Simulation summary

C4H7CuNO5 [P21/c] by r²SCAN+rVV10 => mean N Bader volume 10.0 Å³, mean H Bader volume 4.1 Å³, mean Cu Bader volume 10.5 Å³, mean C Bader volume 6.4 Å³, mean O Bader volume 16.0 Å³
Bi2Mg2Ca [P-3m1, #164], conduction electrons by r²SCAN+SOC (remark: The undoped crystal's own electrons and holes change the coefficient by 10 μV/K or more up to 10¹⁸ per cm³ at 600 K and up to 10¹⁹ at 900 K, and the second set's often at heavier doping and lower temperature too. Those values hang on the gap, and on giving electrons and holes the same relaxation time. r2SCAN usually makes a gap too narrow. HSE06 gives these bands a gap of 0.51 eV) => maximum PF/τ at 300 K 18 ×10¹⁰ W/(m K² s), maximum PF/τ at 600 K 51 ×10¹⁰ W/(m K² s), maximum PF/τ at 900 K 85 ×10¹⁰ W/(m K² s)